Simulation summary

We ran r2SCAN on Fe5Pd (space group Cmmm) and found that its energy above the hull (EAH) is 29 meV atom⁻¹, its cohesive energy (E_coh) is 4.59 eV per atom, its Fermi-level density of states is 0.58 per eV per atom, its band-structure Sommerfeld coefficient γ_band is 8.16 mJ/(mol K²) and its crystal density is 8.52 g/cm³.

When Ba2Mg3Sn4 (space group C2/m) is calculated with r2SCAN, the energy above the hull (EAH) is 15 meV atom⁻¹, the cohesive energy (E_coh) is 3.05 eV per atom, the Fermi-level density of states is 0.30 per eV per atom, the band-structure Sommerfeld coefficient γ_band is 6.48 mJ/(mol K²), the crystal density is 4.95 g/cm³ and the spin-orbit-corrected formation energy per atom is -0.585 eV per atom.

When Ni₆ZnB₂ (space group Immm) is calculated with r2SCAN, the energy above the hull (EAH) is 59 meV atom⁻¹, the cohesive energy (E_coh) is 4.86 eV per atom, the Fermi-level density of states is 0.46 per eV per atom, the band-structure Sommerfeld coefficient γ_band is 9.81 mJ/(mol K²) and the crystal density is 8.50 g/cm³.

We ran r2SCAN on Ti₃MoRh₂ (space group P4/mmm) and found that its energy above the hull (EAH) is 47 meV atom⁻¹, its cohesive energy (E_coh) is 5.74 eV per atom, its Fermi-level density of states is 0.62 per eV per atom, its band-structure Sommerfeld coefficient γ_band is 8.82 mJ/(mol K²) and its crystal density is 8.20 g/cm³.

When ScHf₂Ni₄Si₄ (space group Immm) is calculated with r2SCAN, the energy above the hull (EAH) is 0.0 meV atom⁻¹, the cohesive energy (E_coh) is 5.79 eV per atom, the Fermi-level density of states is 0.57 per eV per atom, the band-structure Sommerfeld coefficient γ_band is 14.6 mJ/(mol K²), the crystal density is 8.09 g/cm³ and the spin-orbit-corrected formation energy per atom is -0.876 eV per atom.

We ran r2SCAN on Ca₄Al (space group Ibam) and found that its energy above the hull (EAH) is 72 meV atom⁻¹, its cohesive energy (E_coh) is 2.45 eV per atom, its Fermi-level density of states is 1.07 per eV per atom, its band-structure Sommerfeld coefficient γ_band is 12.65 mJ/(mol K²) and its crystal density is 1.66 g/cm³.

We ran r2SCAN on YRh₂In (space group P4/mmm) and found that its energy above the hull (EAH) is 0.0 meV atom⁻¹, its cohesive energy (E_coh) is 5.17 eV per atom, its Fermi-level density of states is 0.15 per eV per atom, its band-structure Sommerfeld coefficient γ_band is 1.40 mJ/(mol K²) and its crystal density is 9.52 g/cm³.

When Ti2Mn2Fe2GaAl (space group P-4m2) is calculated with r2SCAN, the energy above the hull (EAH) is 27 meV atom⁻¹, the cohesive energy (E_coh) is 4.24 eV per atom, the Fermi-level density of states is 0.48 per eV per atom, the band-structure Sommerfeld coefficient γ_band is 9.12 mJ/(mol K²) and the crystal density is 6.27 g/cm³.

We ran r2SCAN on BaPd4BiAs2 (space group P4/mmm) and found that its energy above the hull (EAH) is 90 meV atom⁻¹, its cohesive energy (E_coh) is 3.88 eV per atom, its Fermi-level density of states is 0.53 per eV per atom, its band-structure Sommerfeld coefficient γ_band is 10.00 mJ/(mol K²), its crystal density is 8.57 g/cm³ and its spin-orbit-corrected formation energy per atom is -0.546 eV per atom.

When Mg₆PtSn₂ (space group Immm) is calculated with r2SCAN, the energy above the hull (EAH) is 72 meV atom⁻¹, the cohesive energy (E_coh) is 2.84 eV per atom, the Fermi-level density of states is 0.42 per eV per atom, the band-structure Sommerfeld coefficient γ_band is 8.82 mJ/(mol K²), the crystal density is 4.45 g/cm³ and the spin-orbit-corrected formation energy per atom is -0.344 eV per atom.

We ran r2SCAN on KCuPaS₄ (space group P2₁/m) and found that its energy above the hull (EAH) is 27 meV atom⁻¹, its cohesive energy (E_coh) is 4.63 eV per atom, its Fermi-level density of states is 0.11 per eV per atom, its band-structure Sommerfeld coefficient γ_band is 1.82 mJ/(mol K²), its crystal density is 4.85 g/cm³ and its spin-orbit-corrected formation energy per atom is -1.361 eV per atom.

When EuGdRuH₆ (space group F4̄3m) is calculated with r2SCAN, the energy above the hull (EAH) is 30 meV atom⁻¹, the cohesive energy (E_coh) is 3.56 eV per atom, the Fermi-level density of states is 0.32 per eV per atom, the band-structure Sommerfeld coefficient γ_band is 6.66 mJ/(mol K²) and the crystal density is 7.13 g/cm³.

We ran r2SCAN on Ru₂ZrSi (space group Cmcm) and found that its energy above the hull (EAH) is 63 meV atom⁻¹, its cohesive energy (E_coh) is 6.47 eV per atom, its Fermi-level density of states is 0.55 per eV per atom, its band-structure Sommerfeld coefficient γ_band is 5.20 mJ/(mol K²) and its crystal density is 8.83 g/cm³.

When Sc₄Pd₂Pt₃ (space group C2/m) is calculated with r2SCAN, the energy above the hull (EAH) is 97 meV atom⁻¹, the cohesive energy (E_coh) is 5.68 eV per atom, the Fermi-level density of states is 0.54 per eV per atom, the band-structure Sommerfeld coefficient γ_band is 11.52 mJ/(mol K²), the crystal density is 10.41 g/cm³ and the spin-orbit-corrected formation energy per atom is -1.069 eV per atom.

When CuAuSn2Se4 (space group Fmm2) is calculated with r2SCAN+rVV10, the energy above the hull (EAH) is 136 meV atom⁻¹, the cohesive energy (E_coh) is 3.43 eV per atom, the Fermi-level density of states is 0.47 per eV per atom, the band-structure Sommerfeld coefficient γ_band is 8.88 mJ/(mol K²), the crystal density is 6.90 g/cm³ and the spin-orbit-corrected formation energy per atom is -0.212 eV per atom.

When Nb₄InC₂N (space group P6̄m2) is calculated with r2SCAN, the energy above the hull (EAH) is 40 meV atom⁻¹, the cohesive energy (E_coh) is 6.76 eV per atom, the Fermi-level density of states is 0.38 per eV per atom, the band-structure Sommerfeld coefficient γ_band is 7.20 mJ/(mol K²) and the crystal density is 8.04 g/cm³.

When ordered Sr₀.₅Ca₀.₅NiAs (space group P3̄m1) is calculated with r2SCAN, the energy above the hull (EAH) is 11 meV atom⁻¹, the cohesive energy (E_coh) is 4.04 eV per atom, the Fermi-level density of states is 0.67 per eV per atom, the band-structure Sommerfeld coefficient γ_band is 4.74 mJ/(mol K²) and the crystal density is 5.36 g/cm³.

We ran r2SCAN on Ca2Pt3Cu (space group P63/mmc) and found that its energy above the hull (EAH) is 25 meV atom⁻¹, its cohesive energy (E_coh) is 5.05 eV per atom, its Fermi-level density of states is 0.44 per eV per atom, its band-structure Sommerfeld coefficient γ_band is 6.24 mJ/(mol K²), its crystal density is 11.14 g/cm³ and its spin-orbit-corrected formation energy per atom is -0.843 eV per atom.

When GdYbAgS3 (space group C2/m) is calculated with r2SCAN, the energy above the hull (EAH) is 96 meV atom⁻¹, the cohesive energy (E_coh) is 4.75 eV per atom, the Fermi-level density of states is 0.41 per eV per atom, the band-structure Sommerfeld coefficient γ_band is 5.76 mJ/(mol K²), the crystal density is 6.77 g/cm³ and the spin-orbit-corrected formation energy per atom is -1.779 eV per atom.

We ran r2SCAN on Zr₂Fe₃Ge (space group P6₃/mmc) and found that its energy above the hull (EAH) is 40 meV atom⁻¹, its cohesive energy (E_coh) is 5.27 eV per atom, its Fermi-level density of states is 0.45 per eV per atom, its band-structure Sommerfeld coefficient γ_band is 6.36 mJ/(mol K²) and its crystal density is 7.75 g/cm³.

When Ca2ScNi3As4 (space group P-4m2) is calculated with r2SCAN, the energy above the hull (EAH) is 98 meV atom⁻¹, the cohesive energy (E_coh) is 4.22 eV per atom, the Fermi-level density of states is 0.42 per eV per atom, the band-structure Sommerfeld coefficient γ_band is 10.0 mJ/(mol K²) and the crystal density is 5.62 g/cm³.

We ran r2SCAN on TaNiPt₂ (space group Pmmn) and found that its energy above the hull (EAH) is 0.0 meV atom⁻¹, its cohesive energy (E_coh) is 6.69 eV per atom, its Fermi-level density of states is 0.47 per eV per atom, its band-structure Sommerfeld coefficient γ_band is 4.48 mJ/(mol K²), its crystal density is 18.06 g/cm³ and its spin-orbit-corrected formation energy per atom is -0.694 eV per atom.

We ran r2SCAN on La3Ag2Au9 (space group Immm) and found that its energy above the hull (EAH) is 45 meV atom⁻¹, its cohesive energy (E_coh) is 4.07 eV per atom, its Fermi-level density of states is 0.42 per eV per atom, its band-structure Sommerfeld coefficient γ_band is 14.0 mJ/(mol K²), its crystal density is 12.96 g/cm³ and its spin-orbit-corrected formation energy per atom is -0.627 eV per atom.

When Nb₄V₃Mo₄ (space group C2/m) is calculated with r2SCAN, the energy above the hull (EAH) is 70 meV atom⁻¹, the cohesive energy (E_coh) is 5.71 eV per atom, the Fermi-level density of states is 0.92 per eV per atom, the band-structure Sommerfeld coefficient γ_band is 23.8 mJ/(mol K²) and the crystal density is 8.68 g/cm³.